Calculated properties

crystal & theory & remark & hole barrier [eV] \\
\hline
Sc on top of CdZnTe$_{2}$(001) & r²SCAN with HSE06 band edges & this method failed a lab check: a barrier's change between two contacts on one III–V crystal; this method failed a lab check: a barrier's change between two nitrides or other such compounds on Si or Ge & 1.39 \\
Pt(111) (Fm-3m)/BiF$_{3}$(100) (Pnma) stack & r²SCAN+rVV10 with HSE06 band edges & this method failed a lab check: a barrier's change between two metals on one substrate & 3.27 \\
Tl$_{3}$In in contact with a-HfO$_{2}$ & r²SCAN with HSE06 band edges & a learned potential made the glass; doubtful & 4.03 \\
Al3Ti on amorphous SiO2 & r²SCAN with HSE06 band edges & a learned potential made the glass; doubtful & 5.364 \\
Zr$_{3}$Te(100) (I-4)/TlInSe$_{2}$(211) (I4/mcm) stack & r²SCAN+rVV10 with HSE06 band edges & this method failed a lab check: a barrier's change between two metals on one substrate & 0.74 \\
Pd(111)–monolayer BiOCl interface & r²SCAN+rVV10 with HSE06 band edges & this method failed a lab check: a barrier's change between two contacts, against spectra & 3.458 \\
Pb(111)–monolayer BiOCl interface & r²SCAN+rVV10 with HSE06 band edges & this method failed a lab check: a barrier's change between two contacts, against spectra & 3.86 \\
W3La on amorphous HfO2 & r²SCAN with HSE06 band edges & a learned potential made the glass; doubtful & 4.535 \\
Sr on top of InAlP$_{2}$(001) & r²SCAN with HSE06 band edges & this method failed a lab check: a barrier's change between two contacts on one III–V crystal; this method failed a lab check: a barrier's change between two nitrides or other such compounds on Si or Ge & 1.39 \\
crystalline MoTiN$_{2}$ in contact with a-ZrO$_{2}$, interfacial oxygen 4.5 nm⁻² & r²SCAN with HSE06 band edges & a learned potential made the glass; doubtful & 2.953 \\
CrTl on amorphous ZrO2 & r²SCAN with HSE06 band edges & a learned potential made the glass; doubtful & 3.975 \\
crystalline TiAlC$_{2}$ in contact with a-Al$_{2}$O$_{3}$, interfacial oxygen 7 nm⁻² & r²SCAN with HSE06 band edges & a learned potential made the glass; doubtful & 3.359 \\